Calculated properties

1. rhombohedral Sc₃GaO₆ in R-3, rhombohedral: r2SCAN CV at 50 K 12 J/(mol K), CV at 100 K 57 J/(mol K), CV at 200 K 143 J/(mol K), CV at 298 K 188 J/(mol K), CV at 600 K 231 J/(mol K), CV at 1000 K 242 J/(mol K)
2. monoclinic Na₂CuF₄ in P2₁/c, monoclinic: r2SCAN CV at 50 K 27.3 J/(mol K), CV at 100 K 79.1 J/(mol K), CV at 200 K 133.7 J/(mol K), CV at 298 K 153.3 J/(mol K), CV at 600 K 168.7 J/(mol K), CV at 1000 K 172.2 J/(mol K)